We ran r²SCAN on Tl2Te5 (thallium telluride) in C2/m and found that its cell volume V is 508.7 Å³, its number of atoms in the cell is 14 and its volume per atom is 36.34 Å³. We ran PBE+D3(BJ) on ordered InSe0.5S0.5 in P-3m1 and found that its unit cell volume is 223.1 Å³, its number of atoms in the cell is 8 and its volume per atom is 27.89 Å³. When Sc4GaSbO in Cmcm is calculated with r²SCAN, the conventional cell volume (Z = 4) is 540.1 Å³ and the volume per atom is 19.29 Å³. We ran PBEsol on ordered Mg0.5Cd0.5Ag in Fm-3m and found that its unit-cell volume is 285.7 Å³ and its number of atoms in the cell is 16. We ran r2SCAN+rVV10 on KNa2IrBr6 (potassium sodium iridium bromide) in R3 and found that its unit cell volume (hexagonal axes, 30 atoms) is 875.1 Å³ and its volume per atom is 29.17 Å³. When NbMoC2 (niobium molybdenum carbide) in P-6 is calculated with r²SCAN, the unit cell volume is 131.3 Å³, the number of atoms in the cell is 12 and the volume per atom is 10.94 Å³. We ran PBEsol on AlGa2InN8Sc4 in P2/m and found that its cell volume is 171.0 Å³ and its number of atoms in the cell is 16. We ran optB88-vdW on Hf3Zn2Sn in P4/mmm and found that its conventional cell volume (Z = 1) is 117.8 Å³. We ran BEEF-vdW on Ti2NbMn3 in P4/mmm and found that its unit cell volume is 81.77 Å³ and its number of atoms in the cell is 6. We ran PET-OMAD-S (machine-learned potential) on Ta2Si (tantalum silicide) in I4/mcm and found that its unit cell volume (Z = 4) is 189.8 Å³. We ran r2SCAN+U+rVV10 on MnPt3O7 in R-3 and found that its cell volume V (hexagonal axes) is 824.3 Å³ and its number of atoms in the cell is 66. When Al2Co in I41/amd is calculated with PBEsol, the volume of the conventional unit cell (12 atoms) is 163.7 Å³. We ran r2SCAN+rVV10 on ZnTiO3 in Cmc21 and found that its unit cell volume (20 atoms) is 208.8 Å³. We ran r2SCAN+rVV10 on RhReAs2Te2 in Pc and found that its unit cell volume (Z = 2) is 243.0 Å³ and its volume per atom is 20.25 Å³. We ran LDA on GeSe3Sn2 in Cm and found that its unit cell volume (12 atoms) is 291.5 Å³. When CoFe intermetallic in C2/m is calculated with PBE, the conventional cell volume is 183.3 Å³ and the number of atoms in the cell is 16. When GeLi2RaSe4 in I-42m is calculated with r²SCAN, the volume of the unit cell is 429.8 Å³, the number of formula units Z is 2 and the volume per atom is 26.86 Å³. When Rh3Pd2In6 intermetallic in P4/mmm is calculated with PBE, the unit cell volume (Z = 1) is 204.9 Å³. When BaCl2O2Zr in P4mm is calculated with PET-OMat-S (machine-learned potential) (remark: doubtful: it relaxed to a cell whose proportions differ from the given one's by over 8%), the volume of the unit cell (6 atoms) is 126.3 Å³. We ran LDA on ZrI4 (zirconium iodide) in P-43m and found that its unit cell volume (Z = 1) is 216.0 Å³ and its volume per atom is 43.19 Å³. When γ-O2Te in P2_12_12_1 is calculated with r²SCAN, the unit cell volume is 190.3 Å³ and the number of atoms in the cell is 12. When Rb2SnZn2Te4 (rubidium tin zinc telluride) in C2/m is calculated with PBEsol+U, the cell volume (Z = 2) is 593.5 Å³. We ran r²SCAN on TiW7 intermetallic in Im-3m and found that its unit cell volume (16 atoms) is 253.1 Å³. We ran GFN1-xTB (tight binding) on ordered WS0.5Se1.5 in C2/m and found that its cell volume V is 441.0 Å³ and its number of atoms in the cell is 24. When BaTiRuO6 (barium titanium ruthenium oxide) in P312 is calculated with r²SCAN, the cell volume V (9 atoms) is 132.5 Å³. When Y2Se3 (yttrium selenide) in Fddd is calculated with r2SCAN+rVV10, the unit cell volume is 2286 Å³ and the number of atoms in the cell is 80. When Hf4BNS2 in P-3m1 is calculated with PBEsol, the cell volume V (Z = 1) is 116.9 Å³. We ran AM05 on CsNaPdH2 (cesium sodium palladium hydride) in R3m and found that its unit cell volume (hexagonal axes) is 388.7 Å³, its number of atoms in the cell is 15 and its volume per atom is 25.91 Å³. We ran optB86b-vdW on Ge2Se3 in R-3m and found that its unit cell volume (hexagonal axes) is 333.6 Å³ and its number of atoms in the cell is 15. We ran r2SCAN+rVV10 on Pb2HgCl6 (lead mercury chloride) in Pmc2_1 and found that its unit cell volume is 431.5 Å³, its number of formula units Z is 2 and its volume per atom is 23.97 Å³. When NH4Br in P-43m is calculated with optB86b-vdW, the conventional cell volume is 63.90 Å³ and the number of atoms in the cell is 6. When Ca3ZnMnO6 (calcium zinc manganese oxide) in R-3c is calculated with r2SCAN+U, the unit cell volume (hexagonal axes) is 762.3 Å³ and the number of atoms in the cell is 66.